Q: What does DFT-LDA give for In2AgNi2Co3 in No. 160 (remark: another spin order may be lower)?
A: The magnetic moment per formula unit is 4.46 μB.

Q: What does r2SCAN+rVV10 give for EuCeTe6 in No. 38?
A: The magnetic moment per formula unit is 0.00 μB.

Task: estimate the DFT (PBEsol) result for Pt3Fe2Mo in No. 123 (remark: other calculations of this phase find no net moment).
Answer: magnetic moment per formula unit 6.55 μB

Task: estimate the r2SCAN+rVV10 result for Ge4As2S in R-3m.
Answer: magnetic moment per formula unit 0.00 μB

Task: estimate the r2SCANh result for UIn7Bi7Ba16RaO48 in No. 1.
Answer: magnetic moment per formula unit 0.00 μB

Task: estimate the rev-vdW-DF2 result for In2ScS4 in No. 166.
Answer: magnetic moment per formula unit 0.00 μB

Q: What does DFT (r2SCAN) give for AlFeB in No. 63?
A: The magnetic moment per formula unit is 1.5 μB.

Task: estimate the hybrid DFT (HSE06) result for ZrNaSe2 in No. 166.
Answer: magnetic moment per formula unit 0.00 μB

Q: What does DFT (r2SCAN) give for PtFeCoNi in Pmm2 (remark: another spin order may be lower)?
A: The magnetic moment per formula unit is 5.94 μB.

Task: estimate the r2SCAN+rVV10 result for In4Na5I9 in No. 139.
Answer: magnetic moment per formula unit 0.00 μB

Q: What does r2SCAN+rVV10 give for Ni3TeSe in No. 146?
A: The magnetic moment per formula unit is 0.00 μB.

Q: What does r2SCAN+D4 give for HgV2O6 in Pbcn?
A: The magnetic moment per formula unit is 0.00 μB.

Task: estimate the r2SCAN+D3 result for cubic Laves phase Fe2Lu.
Answer: magnetic moment per formula unit 3.7 μB

Task: estimate the DFT (r2SCAN) result for Cd2La3C in No. 213.
Answer: magnetic moment per formula unit 0.00 μB

Q: What does DFT (r2SCAN) give for Fe6TaTi5 in No. 65?
A: The magnetic moment per formula unit is 1.16 μB.

Task: estimate the revPBE result for AlGd3B in No. 221 (remark: another spin order may be lower).
Answer: magnetic moment per formula unit 22.04 μB